ordered Sc2Co3In0.5Ga0.5 in P-3m1 by PBEsol+DMFT → electronic heat capacity coefficient γ 25.242 mJ/(mol K²)
a-Si0.325C0.675:H (23 at.% H, density 2.574 g/cm³) by r2SCAN+rVV10 (remark: a learned potential made the glass) → vibrational entropy at 300 K 0.904 k_B per atom, zero-point energy 165 meV/atom
intermetallic YMg2Au2Ga2 in R-3m by DFT-r2SCAN → energy above hull 63 meV/atom, cohesive energy 3.48 eV/atom, states at Fermi level 0.51 per eV per atom, unenhanced Sommerfeld coefficient 8.47 mJ/(mol K²), density 7.99 g/cm³, formation energy with spin-orbit coupling -0.644 eV/atom
intermetallic LaPt2Al5 in Immm by DFT-r2SCAN → energy above hull 12 meV/atom, cohesive energy 5.13 eV/atom, states at Fermi level 0.26 per eV per atom, unenhanced Sommerfeld coefficient 4.96 mJ/(mol K²), density 7.38 g/cm³, formation energy with spin-orbit coupling -0.966 eV/atom
hafnium titanium nitride (HfTi2N2) in C2/m by PBEsol+DMFT → electronic heat capacity coefficient γ 5.745 mJ/(mol K²)
Eu4OCl6 in P6_3mc by r2SCAN+rVV10 → isochoric heat capacity (50 K) 103 J/(mol K), isochoric heat capacity (100 K) 189 J/(mol K), isochoric heat capacity (200 K) 244 J/(mol K), isochoric heat capacity (298 K) 260 J/(mol K), isochoric heat capacity (600 K) 271 J/(mol K), isochoric heat capacity (1000 K) 273 J/(mol K)
Zr6IrSn in Pm-3 by DFT-r2SCAN → energy above hull 74 meV/atom, cohesive energy 5.99 eV/atom, states at Fermi level 1.23 per eV per atom, unenhanced Sommerfeld coefficient 23.28 mJ/(mol K²), density 8.51 g/cm³, formation energy with spin-orbit coupling -0.428 eV/atom
ScPd2Sb in Pmmn by DFT-r2SCAN → energy above hull 78 meV/atom, cohesive energy 4.57 eV/atom, states at Fermi level 0.12 per eV per atom, unenhanced Sommerfeld coefficient 1.16 mJ/(mol K²), density 8.91 g/cm³, formation energy with spin-orbit coupling -0.869 eV/atom
NdAuSn in P63/mmc by DFT-r2SCAN (remark: 4f levels left out) → energy above hull 75 meV/atom, states at Fermi level 0.34 per eV per atom, unenhanced Sommerfeld coefficient 2.43 mJ/(mol K²), density 9.97 g/cm³, formation energy with spin-orbit coupling -0.873 eV/atom
intermetallic Pd2TiSn in P4/mmm by DFT-r2SCAN → energy above hull 104 meV/atom, cohesive energy 4.56 eV/atom, states at Fermi level 0.31 per eV per atom, unenhanced Sommerfeld coefficient 2.96 mJ/(mol K²), density 9.27 g/cm³, formation energy with spin-orbit coupling -0.523 eV/atom
vanadium tin telluride (V2Sn3Te10) in C2/m by PBEsol+DMFT → electronic heat capacity coefficient γ 34.19 mJ/(mol K²)
intermetallic Y2MgSn2 in P4/mbm by DFT-r2SCAN → energy above hull 15 meV/atom, cohesive energy 4.03 eV/atom, states at Fermi level 0.30 per eV per atom, unenhanced Sommerfeld coefficient 3.55 mJ/(mol K²), density 5.52 g/cm³, formation energy with spin-orbit coupling -0.736 eV/atom
silver copper iron oxide (AgCuFe2O4) in P-6m2 by r2SCAN+U → isochoric heat capacity (50 K) 33.6 J/(mol K), isochoric heat capacity (100 K) 72.8 J/(mol K), isochoric heat capacity (200 K) 130.4 J/(mol K), isochoric heat capacity (298 K) 160.0 J/(mol K), isochoric heat capacity (600 K) 188.0 J/(mol K), isochoric heat capacity (1000 K) 195.2 J/(mol K)
intermetallic Mn3Ir in Cmcm by DFT-r2SCAN → energy above hull 9 meV/atom, cohesive energy 4.56 eV/atom, states at Fermi level 0.43 per eV per atom, unenhanced Sommerfeld coefficient 4.04 mJ/(mol K²), density 10.56 g/cm³, formation energy with spin-orbit coupling -0.348 eV/atom [measured: Mn3Ir (L12 (AuCu3 type), Pm-3m): density 11070 kg/m³]
lithium copper palladium fluoride (LiCuPdF6) in P4_2nm by DFT-r2SCAN → energy above hull 20 meV/atom, cohesive energy 3.62 eV/atom, states at Fermi level 0.16 per eV per atom, unenhanced Sommerfeld coefficient 3.33 mJ/(mol K²), density 4.69 g/cm³
intermetallic TiPtAuCu(100) surface in I-4m2, 5.8 Å film by PBEsol+DMFT → electronic heat capacity coefficient γ 9.688 mJ/(mol K²)
intermetallic Ti2Rh in I4/mmm by PET-OMAD-S (machine-learned potential) → lowest optical phonon at the zone centre (negative if imaginary) 179.9 cm⁻¹, mean linear thermal expansion coefficient at 300 K 10.07 10⁻⁶/K, mean Grüneisen parameter at 300 K 1.833, heat capacity at constant pressure at 300 K 69.90 J/(mol K), entropy at 298.15 K 84.57 J/(mol K)
calcium rhodium tin germanide (Ca2RhSnGe) in C2/m by DFT-r2SCAN → energy above hull 59 meV/atom, cohesive energy 4.10 eV/atom, states at Fermi level 0.53 per eV per atom, unenhanced Sommerfeld coefficient 6.25 mJ/(mol K²), density 5.31 g/cm³, formation energy with spin-orbit coupling -0.753 eV/atom
Mn3Pd3Pt2 in Cmmm by DFT-r2SCAN → energy above hull 8 meV/atom, cohesive energy 4.72 eV/atom, states at Fermi level 0.41 per eV per atom, unenhanced Sommerfeld coefficient 7.76 mJ/(mol K²), density 12.25 g/cm³, formation energy with spin-orbit coupling -0.540 eV/atom
intermetallic Hf2Fe in I4/mcm by DFT-r2SCAN → energy above hull 125 meV/atom, cohesive energy 5.80 eV/atom, states at Fermi level 0.84 per eV per atom, unenhanced Sommerfeld coefficient 5.91 mJ/(mol K²), density 12.62 g/cm³, formation energy with spin-orbit coupling -0.012 eV/atom
Ti6ZnAl3 in P21/m by DFT-r2SCAN → energy above hull 28 meV/atom, cohesive energy 4.36 eV/atom, states at Fermi level 0.42 per eV per atom, unenhanced Sommerfeld coefficient 9.9 mJ/(mol K²), density 4.42 g/cm³
intermetallic Co4Ni(100) surface in C2/m, 7.1 Å film by PBEsol+DMFT → electronic heat capacity coefficient γ 100.40 mJ/(mol K²)
Mo2Ba2NO5 in P4/mmm by PBEsol+DMFT → electronic heat capacity coefficient γ 9.58 mJ/(mol K²)
intermetallic HfWCr in Imma by DFT-r2SCAN → energy above hull 63 meV/atom, cohesive energy 5.96 eV/atom, states at Fermi level 0.40 per eV per atom, unenhanced Sommerfeld coefficient 2.82 mJ/(mol K²), density 13.84 g/cm³, formation energy with spin-orbit coupling -0.017 eV/atom
intermetallic SmCuCd in P-62m by DFT-r2SCAN → states at Fermi level 0.73 per eV per atom, unenhanced Sommerfeld coefficient 5.16 mJ/(mol K²), density 8.41 g/cm³
half-Heusler PtScSb in F-43m by DFT-r2SCAN → vibrational entropy (50 K) 10.8 J/(mol K), vibrational entropy (100 K) 35.7 J/(mol K), vibrational entropy (200 K) 76.5 J/(mol K), vibrational entropy (298 K) 104.1 J/(mol K), vibrational entropy (600 K) 154.8 J/(mol K), vibrational entropy (1000 K) 192.6 J/(mol K)
technetium palladium oxide (TcPdO4) in P2_1/c by PBEsol+DMFT → electronic heat capacity coefficient γ 14.232 mJ/(mol K²)
AgCuS2O8 in C2/m by DFT-r2SCAN → energy above hull 11 meV/atom, cohesive energy 4.06 eV/atom, states at Fermi level 0.08 per eV per atom, unenhanced Sommerfeld coefficient 2.3 mJ/(mol K²), density 4.18 g/cm³
2H-lanthanum(II) bromide (LaBr2) by r2SCAN+rVV10 → vibrational entropy (50 K) 22.5 J/(mol K), vibrational entropy (100 K) 57.3 J/(mol K), vibrational entropy (200 K) 103.2 J/(mol K), vibrational entropy (298 K) 132.0 J/(mol K), vibrational entropy (600 K) 183.6 J/(mol K), vibrational entropy (1000 K) 221.7 J/(mol K)
Ba2InTiO6 in Fm-3m by DFT-r2SCAN → energy above hull 48 meV/atom, cohesive energy 5.55 eV/atom, states at Fermi level 0.58 per eV per atom, unenhanced Sommerfeld coefficient 13.6 mJ/(mol K²), density 6.34 g/cm³
La3Ir4Zn4 in Immm by DFT-r2SCAN → energy above hull 62 meV/atom, cohesive energy 4.78 eV/atom, states at Fermi level 0.38 per eV per atom, unenhanced Sommerfeld coefficient 9.8 mJ/(mol K²), density 11.08 g/cm³, formation energy with spin-orbit coupling -0.565 eV/atom
intermetallic Co6IrPt in P-6m2 by DFT-r2SCAN → energy above hull 17 meV/atom, cohesive energy 5.19 eV/atom, states at Fermi level 0.79 per eV per atom, unenhanced Sommerfeld coefficient 14.96 mJ/(mol K²), density 12.95 g/cm³, formation energy with spin-orbit coupling -0.041 eV/atom